{"compound": "Sc6FeTe2", "space_group": "P-62m", "method": "DFT-r2SCAN", "remark": "metallic, and in good metals electrons carry most of the heat", "bulk modulus divided by modulus of rigidity": 1.67, "longitudinal acoustic velocity [km s⁻¹]": 5.11, "speed of sound (transverse waves) [km s⁻¹]": 2.95, "average sound velocity [km s⁻¹]": 3.28, "Debye temperature [K]": 348, "κ_min [W/(m·K)]": 0.78}
{"compound": "Ta4Fe7Ge6", "space_group": "Im-3m", "method": "DFT-r2SCAN", "remark": "metallic, and in good metals electrons carry most of the heat", "bulk modulus divided by modulus of rigidity": 1.85, "longitudinal acoustic velocity [km s⁻¹]": 5.15, "speed of sound (transverse waves) [km s⁻¹]": 2.89, "average sound velocity [km s⁻¹]": 3.21, "Debye temperature [K]": 399, "κ_min [W/(m·K)]": 1.1}
{"compound": "Y6Te3SeS2", "space_group": "C2/m", "method": "r2SCAN+rVV10", "remark": "metallic, and in good metals electrons carry most of the heat", "bulk modulus divided by modulus of rigidity": 2.00, "longitudinal acoustic velocity [km s⁻¹]": 4.75, "speed of sound (transverse waves) [km s⁻¹]": 2.60, "average sound velocity [km s⁻¹]": 2.90, "Debye temperature [K]": 295, "κ_min [W/(m·K)]": 0.64}
{"compound": "YCuAsO", "space_group": "P4/nmm", "method": "DFT-r2SCAN", "remark": "metallic, and in good metals electrons carry most of the heat", "bulk modulus divided by modulus of rigidity": 2.60, "longitudinal acoustic velocity [km s⁻¹]": 4.63, "speed of sound (transverse waves) [km s⁻¹]": 2.34, "average sound velocity [km s⁻¹]": 2.62, "Debye temperature [K]": 308, "κ_min [W/(m·K)]": 0.81}
{"compound": "NaLiS", "space_group": "P4/nmm", "method": "DFT-r2SCAN", "bulk modulus divided by modulus of rigidity": 1.45, "longitudinal acoustic velocity [km s⁻¹]": 6.10, "speed of sound (transverse waves) [km s⁻¹]": 3.66, "average sound velocity [km s⁻¹]": 4.05, "Debye temperature [K]": 465, "κ_min [W/(m·K)]": 1.1}
{"compound": "Sc5TaC4", "space_group": "C2/m", "method": "DFT-r2SCAN", "remark": "metallic, and in good metals electrons carry most of the heat", "bulk modulus divided by modulus of rigidity": 1.33, "longitudinal acoustic velocity [km s⁻¹]": 7.22, "speed of sound (transverse waves) [km s⁻¹]": 4.42, "average sound velocity [km s⁻¹]": 4.88, "Debye temperature [K]": 592, "κ_min [W/(m·K)]": 1.5}
{"compound": "MoIr2Zn", "space_group": "P4/mmm", "method": "DFT-r2SCAN", "remark": "metallic, and in good metals electrons carry most of the heat", "bulk modulus divided by modulus of rigidity": 1.94, "longitudinal acoustic velocity [km s⁻¹]": 5.30, "speed of sound (transverse waves) [km s⁻¹]": 2.93, "average sound velocity [km s⁻¹]": 3.26, "Debye temperature [K]": 401, "κ_min [W/(m·K)]": 1.1}
{"compound": "Pt2NbAl", "space_group": "P63/mmc", "method": "DFT-r2SCAN", "remark": "metallic, and in good metals electrons carry most of the heat", "bulk modulus divided by modulus of rigidity": 2.94, "longitudinal acoustic velocity [km s⁻¹]": 4.97, "speed of sound (transverse waves) [km s⁻¹]": 2.40, "average sound velocity [km s⁻¹]": 2.70, "Debye temperature [K]": 317, "κ_min [W/(m·K)]": 0.85}